PBEsol+DMFT gives Au2CoIrSc4 (R-3m, No. 166) a linear specific heat coefficient γ of 17.312 mJ/(mol K²).
PBEsol, quasi-harmonic to first order, at constant pressure, with the electrons' part, if any gives Ni2Fe3 (I4/mmm, No. 139) a C_p at 300 K (PBEsol) of 118.0 J/(mol K).
DFT (r2SCAN) gives AlGaAu3Cu (P2_1/m, No. 11) a hull distance of 59 meV per atom, an E_coh per atom of 3.62 eV atom⁻¹, a DOS at E_F of 0.24 per eV per atom, a bare linear specific-heat coefficient γ_b of 3.42 mJ/(mol K²), a calculated density of 12.89 g/cm3 and a formation energy per atom including spin-orbit coupling of -0.198 eV atom⁻¹.
DFT (r2SCAN) predicts that AuRhTi2 (I4/mmm, No. 139) has a hull distance of 69 meV per atom, an E_coh per atom of 5.14 eV atom⁻¹, a DOS at E_F of 0.73 per eV per atom, a bare linear specific-heat coefficient γ_b of 6.88 mJ/(mol K²), a calculated density of 10.54 g/cm3 and a formation energy per atom including spin-orbit coupling of -0.603 eV atom⁻¹.